First-principles data

crystal & space group & method & result \\
\hline
SnHf$_2$SiO$_8$ & P$\bar{1}$, #2 & DFT (PBE) & unit cell volume 136.6 Å³; number of formula units Z 1 \\
InAl$_3$Sb$_2$P$_2$ & P3m1, #156 & HSE06 hybrid DFT & conventional cell volume 208.1 Å³; number of formula units Z 1 \\
YTaO4 & P-4m2 & DFT (PBEsol) & unit cell volume (Z = 1) 67.19 Å³ \\
Y8RuSi7O28 & Cm & r²SCAN0 & volume of the unit cell 1148 Å³; number of formula units Z 2 \\